Ta2WCN2 in No. 38 by DFT-PBE → cell volume V (12 atoms) 138.0 Å³
ordered RuSi0.5Ge0.5 in No. 225 by DFT-PBEsol → unit cell volume (16 atoms) 207.2 Å³
RbAgF2 in R-3m by DFT (r2SCAN) → cell volume V (hexagonal axes, Z = 3) 294.0 Å³
AlBSb2 in R3m by DFT-PBEsol → volume of the conventional unit cell (hexagonal axes, Z = 3) 281.4 Å³
FeSeS in P21/c by DFT (r2SCAN) → cell volume 179.4 Å³, number of atoms in the cell 12, volume per atom 14.95 Å³
MgZn2O3 in No. 119 by DFT-PBEsol → unit cell volume 141.7 Å³, number of formula units Z 2
Sc5CAs3 in P63/mcm by DFT (r2SCAN) → unit cell volume (18 atoms) 318.6 Å³
EuSbO2Br in Cmcm by DFT (r2SCAN) → cell volume (20 atoms) 393.4 Å³
β-gallium selenide by PBE+D3(BJ) → unit cell volume 197.3 Å³, number of atoms in the cell 8
NiTiF8 in C2/c by r²SCAN+rVV10 → volume of the conventional unit cell 933.6 Å³, number of formula units Z 8, volume per atom 11.67 Å³
Ti2Al in I4/mmm by BEEF-vdW → volume of the unit cell 100.0 Å³, number of formula units Z 2
Ni4Pd3Cu in No. 99 by DFT (r2SCAN) → unit cell volume 99.20 Å³, number of formula units Z 1, volume per atom 12.40 Å³